First-principles data

## NbAl$_2$ in P6/mmm, no. 191
PBEsol+DMFT results
γ: 4.608 mJ/(mol K²)

## Ni3In2Ge in P6/mmm
PBEsol+DMFT results
γ: 11.142 mJ/(mol K²)

## A15 Nb3Si in Pm-3n, +2.4% biaxial strain in the (111) plane, other dimensions held
PBEsol+DMFT results
γ: 14.760 mJ/(mol K²)
lab value: unstrained Nb3Si (A15, Pm-3n): Sommerfeld coefficient = 24 mJ/(mol K²)

## FeGaIr2PdTi2Zn in I212121, -1.2% uniaxial strain parallel to [100]
PBEsol+DMFT results
γ: 13.160 mJ/(mol K²)

## Rh$_5$Sn in Cmmm, no. 65
PBEsol+DMFT results
γ: 21.246 mJ/(mol K²)

## FeB-type TiSi
PBEsol+DMFT results
γ: 1.342 mJ/(mol K²)

## Ni9Cd3CN2 in P-3m1
PBEsol+DMFT results
γ: 30.49 mJ/(mol K²)

## RbMoSeO6 in P312, +3% uniaxial strain along [11-20]
PBEsol+DMFT results
γ: 5.472 mJ/(mol K²)

## TaMoW$_2$ in Fm$\bar{3}$m, no. 225
PBEsol+DMFT results
γ: 4.416 mJ/(mol K²)

## FeCoAl$_2$ in Fm$\bar{3}$m, no. 225
PBEsol+DMFT results
γ: 9.732 mJ/(mol K²)

## MgSc$_3$Fe$_2$ in P4/mmm, no. 123
PBEsol+DMFT results
γ: 22.428 mJ/(mol K²)

## ordered Sr$_{0.5}$Ca$_{0.5}$NbO$_3$ (1 0 0) in I$\bar{4}$2m, no. 121, slab thickness = 5.6 Å
PBEsol+DMFT results
γ: 14.090 mJ/(mol K²)